Simulation summary

| crystal | space group | method | remark | net moment per formula unit [μB] |
|---|---|---|---|---|
| MoPt₂Se₄Te₂ | Cm | BEEF-vdW | another spin order may be lower | 0.72 |
| Rb₃TaO₄ | P-1 | r2SCAN+rVV10 | - | 0.00 |
| LiSc₂TcAg₂ | P4/mmm | DFT (PBEsol) | - | 0.00 |
| PdPt7Cu4 | P-3m1 | r2SCAN meta-GGA | - | 0.60 |
| AlB2-type chromium diboride | - | DFT (PBEsol) | other calculations of this phase find no net moment | 0.95 |
| pyrochlore Lu₂V₂O₇ | - | r2SCAN+U+rVV10 | - | 2.00 |
| β-NaFeO2-type cadmium germanium nitride | - | r2SCAN+rVV10 | - | 0.00 |
| rhombohedral LaFeO3 | R-3c | r2SCAN-L | other calculations of this phase find no net moment | 4.01 |
| Pt2Zn | I4/mmm | DFT (PBE) | - | 0.00 |
| Ge6O11(TeO3) | P21 | r2SCAN+rVV10 | - | 0.00 |
| DyCuPb | P4/nmm | HISS | doubtful: the cells may be in different spin or electronic states, so their differences needn't come from the stated change; another spin order may be lower | 5.19 |
| In₂HfBr₆ | Fm-3m | r2SCAN+rVV10 | - | 0.00 |
| Al₂CrSe₄ | P4₂/mnm | r2SCAN meta-GGA | - | 4.00 |
| FeNb2Te3S3 | Cm | DFT (PBEsol) | another spin order may be lower | 2.32 |
| Au₂RuO₃ | Pm | r2SCAN meta-GGA | - | 0.2 |
| Ba₂CeGeO₆ | Fm-3m | DFT (PBEsol) | - | 0.00 |